Simulation summary

When VWRhPt [Pmmm] (+1.5% shear strain between [100] and [001]) is calculated with DFT (PBEsol), the DOS within ~0.2 eV of E_F is 0.543 states/eV per atom, the Fermi-surface average of v_F is 5.834 10⁵ m/s, the energy relative to the unstrained structure is 1.885 meV/atom and the τ is 2.873 GPa. We ran MS-B86bl on tetragonal ScMg₄Ca₃(110) surface [P4/mmm] (5.3 Å thick layer) (remark: doubtful) and found that its DOS within ~0.2 eV of E_F is 0.991 states/eV per atom. When Ti3CrSi4 [R-3m] is calculated with DFT (PBEsol), the DOS within ~0.2 eV of E_F is 0.548 states/eV per atom. When orthorhombic ZrSi₂ [Cmcm] (under biaxial strain of -1% in the (001) plane) is calculated with DFT (r2SCAN), the DOS within ~0.2 eV of E_F is 0.211 states/eV per atom, the energy relative to the unstrained structure is 2.666 meV/atom and the average in-plane stress (tensile positive) is -2.613 GPa. When cubic Fe₅Hf [F4̄3m] (at a pressure of 2.5 GPa) is calculated with r2SCAN+rVV10, the DOS within ~0.2 eV of E_F is 0.368 states/eV per atom, the spin polarization near the Fermi level is -30.48 % and the maximum local spin moment is 3.025 μ_B. When rhombohedral SnHg₄Se₅ [R3̄m] is calculated with DFT (PBEsol) (remark: doubtful), the DOS within ~0.2 eV of E_F is 0.286 states/eV per atom. When tetragonal ZnAu₄Al₃ [P4/mmm] is calculated with DFT (r2SCAN), the DOS within ~0.2 eV of E_F is 0.226 states/eV per atom. When hexagonal VSe [P6₃/mmc] (+2.4% strain along [11̄00], no Poisson relaxation) is calculated with TM (remark: not the ground state), the DOS within ~0.2 eV of E_F is 0.421 states/eV per atom, the Fermi-surface average of v_F is 2.820 10⁵ m/s, the spin polarization near the Fermi level is 14.95 % and the maximum local spin moment is 2.475 μ_B. We ran DFT-LDA on tetragonal SnPbSe₃ [P4/mbm] and found that its DOS within ~0.2 eV of E_F is 0.413 states/eV per atom. We ran DFT (r2SCAN) on orthorhombic ZnCuPt₂ [Pmmm] and found that its DOS within ~0.2 eV of E_F is 0.328 states/eV per atom, its Fermi-surface average of v_F is 7.754 10⁵ m/s, its G_VRH is 62.62 GPa, its VRH-averaged elastic modulus E is 170.2 GPa, its energy relative to the I4/mmm phase is 7.68 meV/atom and its Poisson's ratio (Hill) is 0.359. When orthorhombic W₂ZrSi₆ [C222] is calculated with DFT (r2SCAN) (remark: doubtful: the average over energy may be far from the value at the Fermi level itself, and can even change the other way), the DOS within ~0.2 eV of E_F is 0.228 states/eV per atom. When orthorhombic Al₂AgCuCo₄ [Cmmm] is calculated with mBEEF, the DOS within ~0.2 eV of E_F is 0.350 states/eV per atom, the spin polarization near the Fermi level is 2.85 % and the maximum local spin moment is 1.559 μ_B. We ran LAK on hexagonal Hf₅Sc [P6̄2m] and found that its DOS within ~0.2 eV of E_F is 0.588 states/eV per atom. When tetragonal Al₅Cu₃Pt₂ [P4/mmm] (+3.6% strain along [110], no Poisson relaxation) is calculated with DFT (r2SCAN), the DOS within ~0.2 eV of E_F is 0.266 states/eV per atom, the energy relative to the unstrained structure is 9.487 meV/atom and the tension-positive uniaxial stress is 6.501 GPa. When rhombohedral Al₃MoHf₂ [R3̄m] is calculated with DFT (r2SCAN), the DOS within ~0.2 eV of E_F is 0.598 states/eV per atom, the Drude ħω_p (rms average over x, y and z) is 3.881 eV, the bare in-plane plasma frequency ω_p,ab is 3.350 eV, the intraband plasma frequency ω_p (E ∥ c) is 4.771 eV, the product of resistivity and electron mean free path, averaged over directions is 14.45 10⁻¹⁶ Ω m² and the basal-plane resistivity scaling figure of merit (ρ_0λ) is 18.22 10⁻¹⁶ Ω m². When β-Sn [I4₁/amd] (-3.6% strain along [100], no Poisson relaxation) is calculated with TM, the DOS within ~0.2 eV of E_F is 0.426 states/eV per atom, the Fermi-surface average of v_F is 13.43 10⁵ m/s and the tension-positive uniaxial stress is -1.925 GPa. When orthorhombic Ag₂B [Pnnm] is calculated with DFT (PBEsol) (remark: doubtful: it relaxed to a cell whose proportions differ from the given one's by over 8%), the DOS within ~0.2 eV of E_F is 0.422 states/eV per atom, the Drude ħω_p (rms average over x, y and z) is 7.285 eV and the product of resistivity and electron mean free path, averaged over directions is 8.043 10⁻¹⁶ Ω m². We ran r2SCAN+SOC on the (001) surface of PdBiTe [P213] (13.3 Å film) and found that its DOS within ~0.2 eV of E_F is 0.463 states/eV per atom. When tetragonal Zn₄Si [I4/m] (same cell size and shape as Al₄Si) is calculated with DFT-LDA, the DOS within ~0.2 eV of E_F is 0.309 states/eV per atom. We ran hybrid DFT (HSE06) on cubic MoYRa₂O₆ [Fm3̄m] (under biaxial strain of +1.5% in the (001) plane) and found that its DOS within ~0.2 eV of E_F is 0.337 states/eV per atom, its energy relative to the unstrained structure is 6.285 meV/atom and its average in-plane stress (tensile positive) is 4.136 GPa. We ran DFT (PBEsol) on cubic Mo₂WNb(110) surface [F4̄3m] (6.7 Å thick layer) and found that its DOS within ~0.2 eV of E_F is 1.085 states/eV per atom. We ran DFT (r2SCAN) on rhombohedral NiTiSi₄ [R3̄m] (+1.5% strain along [112̄0], no Poisson relaxation) and found that its DOS within ~0.2 eV of E_F is 0.333 states/eV per atom, its energy relative to the unstrained structure is 2.393 meV/atom and its tension-positive uniaxial stress is 3.420 GPa. When tetragonal NbZrGe₂Sb₂ [P4mm] is calculated with DFT (PBEsol), the DOS within ~0.2 eV of E_F is 0.281 states/eV per atom, the G_VRH is 87.94 GPa, the VRH-averaged elastic modulus E is 212.7 GPa, the elastic constant C11 is 206.0 GPa, the elastic constant C12 is 78.89 GPa and the elastic constant C13 is 70.86 GPa. When CSi3 [Cmcm] is calculated with MS2, the DOS within ~0.2 eV of E_F is 0.062 states/eV per atom. We ran MS-PBEl on tetragonal Ga₂Zr₂La [I4/mmm] and found that its DOS within ~0.2 eV of E_F is 1.163 states/eV per atom. We ran DFT (PBEsol) on hexagonal NiY₆Ge₂ [P6̄2m] (under biaxial strain of +2% in the (101̄0) plane) and found that its DOS within ~0.2 eV of E_F is 1.386 states/eV per atom, its energy relative to the unstrained structure is 4.981 meV/atom and its average in-plane stress (tensile positive) is 1.653 GPa. When AgCu3Al3 [I4mm] is calculated with AM05, the DOS within ~0.2 eV of E_F is 0.214 states/eV per atom. We ran DFT (r2SCAN) on hexagonal Ga₃PdPt₂Mg₃(101̄0) surface [P6̄2m] (12.0 Å thick layer) (remark: doubtful) and found that its DOS within ~0.2 eV of E_F is 0.358 states/eV per atom. When tetragonal Al₂VTi(110) surface [P4/mmm] (3.8 Å thick layer) is calculated with DFT (r2SCAN), the DOS within ~0.2 eV of E_F is 0.475 states/eV per atom, the spin polarization near the Fermi level is -10.34 % and the maximum local spin moment is 0.836 μ_B. When Mg2TaPt3 [P4/mmm] is calculated with mBEEF, the DOS within ~0.2 eV of E_F is 0.381 states/eV per atom. We ran DFT (r2SCAN) on trigonal SnSiC [P3̄m1] (under uniaxial strain of +3% in the [11̄00] direction) and found that its DOS within ~0.2 eV of E_F is 0.076 states/eV per atom, its energy relative to the unstrained structure is 9.276 meV/atom and its tension-positive uniaxial stress is 5.384 GPa. When InPt2Te3 [P-3m1] is calculated with WC, the DOS within ~0.2 eV of E_F is 0.417 states/eV per atom.